r2SCAN+rVV10 gives a Cr (110) (Im-3m)/TiSi (110) (Pnma) stack a work of separation of 3.54 J/m², a shortest distance across of 2.35 Å and a contact potential of 0.68 eV. r2SCAN+rVV10 gives a PdCoO2 (0001) (R-3m)/FeF2 (110) (P42/mnm) stack (remark: this method failed a lab check: work of separation) a work of separation of 1.89 J/m². r2SCAN+rVV10 gives a LiCl (100) (Fm-3m)/ZnP2 (001) (P43212) stack a work of separation of 0.289 J/m², a shortest distance across of 2.80 Å and an interface dipole of -0.316 eV. r2SCAN+rVV10 predicts that a NbAs2 (20-1) (C2/m)/InSbS3 (001) (Pnma) stack (remark: this method failed a lab check: work of separation) has a work of separation of 0.42 J/m². r2SCAN+rVV10 predicts that an InGaSb2 (100) (P-4m2) [zincblende (110)]/AgCd2GaS4 (100) (Pmn21) stack has a work of separation of 0.49 J/m², a shortest distance across of 2.38 Å and an interface dipole of -0.47 eV. r2SCAN+rVV10 gives a TbZn (110) (Pm-3m)/Bi2MgO6 (110) (P42/mnm) stack (remark: this method failed a lab check: work of separation) a work of separation of 6.48 J/m². r2SCAN+rVV10 predicts that a MoS2 (0001) (P63/mmc)/HfO2 (101) (P42/nmc) stack has a work of separation of 0.365 J/m², a shortest distance across of 3.02 Å and an interface dipole of 0.00853 eV. r2SCAN+rVV10 gives a La2Zr2O7 (110) (Fd-3m)/BaF2 (110) (Fm-3m) stack a work of separation of 0.62 J/m², a shortest distance across of 2.27 Å and an interface dipole of 0.94 eV. r2SCAN+rVV10 predicts that Fm-3m BaS(100) on I4/mmm SrO2(001) has a work of separation of 0.449 J/m², a shortest distance across of 2.71 Å and an interface dipole of -0.0458 eV. r2SCAN+rVV10 predicts that a RuO2 (100) (P42/mnm)/TaSb2 (001) (C2/m) stack has a work of separation of 3.66 J/m², a shortest distance across of 1.90 Å and a contact potential of 2.04 eV. r2SCAN+rVV10 predicts that a NbAs (103) (I41md)/Sr2Ge (001) (Pnma) stack (remark: this method failed a lab check: work of separation) has a work of separation of 1.56 J/m². r2SCAN+rVV10 predicts that a MgGeAs2 (110) (I-42d)/CdGeAs2 (110) (I-42d) stack, lattice match 3 has a work of separation of 1.02 J/m², a shortest distance across of 2.41 Å and an interface dipole of 0.02 eV. r2SCAN+rVV10 predicts that a V3Ge (100) (Pm-3n)/MgIn2S4 (100) (Fd-3m) stack (remark: this method failed a lab check: work of separation) has a work of separation of 2.59 J/m². r2SCAN+rVV10 predicts that a Sb2Te2Se (0001) (R-3m)/CdCN2 (01-12) (R-3m) stack has a work of separation of 0.39 J/m², a shortest distance across of 3.19 Å and an interface dipole of -0.23 eV. r2SCAN+rVV10 gives Fm-3m GeTe(111) on R-3m Ca2AsI(0001) a work of separation of 0.253 J/m², a shortest distance across of 3.76 Å and an interface dipole of -0.431 eV. r2SCAN+rVV10 gives a SrTe (100) (Fm-3m)/PtF4 (100) (Fdd2) stack a work of separation of 1.18 J/m², a shortest distance across of 2.25 Å and an interface dipole of -5.34 eV.